First-principles data

PBEsol run on Rb2TiCl4Br2 (I4/mmm) (remark: without LO-TO splitting) finished: top optical phonon = 332 cm⁻¹
r2SCAN+rVV10 run on Rb2MnS2 (Ibam) finished: bulk over shear modulus = 2.89, longitudinal sound speed = 3.50 km/s, transverse sound speed = 1.70 km/s, mean sound speed = 1.91 km/s, Debye temperature = 186 K, minimum lattice thermal conductivity = 0.41 W/(m K)
r2SCAN+U and HSE06 run on cobalt hydroxybromide (C2/m) finished: static permittivity = 5.9
rVV10 run on C16H10HgN4O2 (P-1) finished: energy of formation = -0.13 eV per atom